LDA run on Hg3S2Te in P3m1 finished: unit cell volume (6 atoms) = 164.8 Å³
r2SCAN run on Bi2Se4Sn in I-4m2 finished: unit cell volume (Z = 2) = 410.4 Å³
PBEsol run on Cs2F5HfKO in I4mm finished: unit cell volume (20 atoms) = 391.3 Å³, volume per atom = 19.56 Å³
r2SCAN run on La2Co2Ge2N in C2/m finished: unit cell volume = 251.9 Å³, number of atoms in the cell = 14, volume per atom = 18.00 Å³
PBEsol run on Ga3In3P4Sb2 in P3m1 finished: conventional cell volume = 306.0 Å³, number of formula units Z = 1, volume per atom = 25.50 Å³
PBEsol run on CaGeRu2Si in I4mm finished: conventional cell volume = 171.2 Å³, number of atoms in the cell = 10
PBE run on CdFHO in P63mc finished: unit cell volume (Z = 2) = 103.6 Å³
r2SCAN run on Ba2CaS6Ta in C2/m finished: volume of the unit cell (Z = 2) = 517.5 Å³
EAM (force field) run on NiTa3 in Pm-3n finished: unit cell volume = 132.3 Å³, number of formula units Z = 2, volume per atom = 16.54 Å³
LDA run on HfS4Ti in P-3m1 finished: unit-cell volume = 114.1 Å³, number of formula units Z = 1
r2SCAN+SOC run on Bi4PdRh in P4/mmm finished: conventional cell volume = 155.2 Å³, number of atoms in the cell = 6, volume per atom = 25.86 Å³
HSE06 run on BaP2Sn2 in R-3m finished: cell volume V (hexagonal axes) = 418.9 Å³, number of atoms in the cell = 15, volume per atom = 27.93 Å³
r2SCAN run on HfN2Zn in R-3m finished: unit cell volume (hexagonal axes) = 165.5 Å³, number of formula units Z = 3
PBE run on CNNbTa in Pmn21 finished: cell volume V (8 atoms) = 89.92 Å³
PBE run on CdHgSe3Zn in P3m1 finished: conventional cell volume = 168.2 Å³, number of atoms in the cell = 6
r2SCAN+D3(BJ) run on magnesium metagermanate in P21/m finished: unit-cell volume (Z = 2) = 118.4 Å³